{"formula": "Ti4Ga5Sn intermetallic", "sg": "P4/m", "xc": "DFT (PBEsol)", "cell volume V (10 atoms) [Å³]": 159.1, "volume per atom [Å³]": 15.91}
{"formula": "NaCuCoO4 (sodium copper cobalt oxide)", "sg": "P2/m", "xc": "r2SCAN+U", "cell volume V [Å³]": 75.39, "number of atoms in the cell": 7}
{"formula": "rorisite (CaClF)", "sg": "P4/nmm", "xc": "r2SCAN+rVV10", "cell volume V [Å³]": 100.9, "number of formula units Z": 2}
{"formula": "AgLaOS", "sg": "P4/nmm", "xc": "MACE-MPA-0 (machine-learned potential)", "cell volume V (Z = 2) [Å³]": 150.0, "volume per atom [Å³]": 18.75}
{"formula": "RbNI", "sg": "P2_1/c", "xc": "r2SCAN+rVV10", "cell volume V (Z = 4) [Å³]": 540.6, "volume per atom [Å³]": 45.05}
{"formula": "SnCuYSe2S", "sg": "Cc", "xc": "DFT (r2SCAN)", "cell volume V (Z = 4) [Å³]": 574.5, "volume per atom [Å³]": 23.94}
{"formula": "Y2NaPS2", "sg": "P-3m1", "xc": "DFT (r2SCAN)", "cell volume V [Å³]": 137.0, "number of atoms in the cell": 6}
{"formula": "cubic SrVO3", "sg": "Pm-3m", "xc": "DFT (PBEsol)", "cell volume V (5 atoms) [Å³]": 55.56}
{"formula": "Rb3K2ReO6 (rubidium potassium rhenium oxide)", "sg": "C2/m", "xc": "DFT (r2SCAN)", "cell volume V (Z = 2) [Å³]": 425.3}
{"formula": "MnPd5Ni6", "sg": "Pmm2", "xc": "DFT (PBEsol)", "cell volume V [Å³]": 150.0, "number of atoms in the cell": 12}
{"formula": "cubic CdSe", "sg": "F-43m", "xc": "PET-OMat-S+D3(BJ) (machine-learned potential)", "cell volume V (Z = 4) [Å³]": 229.6}
{"formula": "B2NP", "sg": "R3m", "xc": "DFT (PBEsol)", "cell volume V (hexagonal axes) [Å³]": 104.5, "number of formula units Z": 3, "volume per atom [Å³]": 8.707}
{"formula": "PbCu2 intermetallic", "sg": "I4/mmm", "xc": "DFT (PBE)", "cell volume V (6 atoms) [Å³]": 107.7}
{"formula": "Zr3TiBi2As2 (zirconium titanium bismuth arsenide)", "sg": "P3m1", "xc": "r2SCAN-L", "cell volume V [Å³]": 179.7, "number of atoms in the cell": 8}
{"formula": "NiMg2SbO6", "sg": "P2_1/m", "xc": "r2SCAN+U", "cell volume V [Å³]": 202.0, "number of atoms in the cell": 20, "volume per atom [Å³]": 10.10}
{"formula": "Ga3AlTe2Se2", "sg": "P3m1", "xc": "PBE+D3(BJ)", "cell volume V [Å³]": 217.9, "number of atoms in the cell": 8, "volume per atom [Å³]": 27.24}